First-principles data

Zn2Cr7Se3S6 (space group P-31m) was studied in r²SCAN, where its unit cell volume equals 307.1 Å³ and its number of atoms in the cell equals 18. Within AM05, thallous oxide (Tl2O) (space group R-3m) is found to have a unit-cell volume (hexagonal axes) of 419.8 Å³, a number of atoms in the cell of 18 and a volume per atom of 23.32 Å³. Zn2Y (space group Fd-3m) was studied in MACE-MPA-0 (machine-learned potential), where its volume of the unit cell equals 456.3 Å³, its number of atoms in the cell equals 24 and its volume per atom equals 19.01 Å³. Within HSE06, Sc3WO6 (space group P-1) is found to have a unit cell volume (Z = 2) of 229.6 Å³ and a volume per atom of 11.48 Å³. Within r2SCAN+U, Cs2CoSiO4 (space group Cmc21) is found to have a volume of the unit cell of 594.2 Å³ and a number of formula units Z of 4. Within r²SCAN, rutile niobium(IV) oxide is found to have a unit cell volume of 70.62 Å³, a number of formula units Z of 2 and a volume per atom of 11.77 Å³. Within PBEsol, Ti2W3Ni (space group C2) is found to have a unit cell volume of 181.3 Å³, a number of atoms in the cell of 12 and a volume per atom of 15.11 Å³. double perovskite Ba2ScNbO6 was studied in PBE, where its volume of the unit cell equals 573.5 Å³ and its number of atoms in the cell equals 40. Within PBE, CoPt2Si6 (space group Immm) is found to have a volume of the conventional unit cell (Z = 2) of 272.8 Å³. Within r²SCAN, SrCd6Zn2Ag2 (space group Amm2) is found to have a cell volume V of 477.5 Å³ and a number of formula units Z of 2. V4O3F9 (space group P1) was studied in r2SCAN+U, where its unit cell volume equals 401.0 Å³, its number of atoms in the cell equals 32 and its volume per atom equals 12.53 Å³. AgCuB2Se4 (space group I-4) was studied in HSEsol, where its unit cell volume equals 280.8 Å³, its number of atoms in the cell equals 16 and its volume per atom equals 17.55 Å³.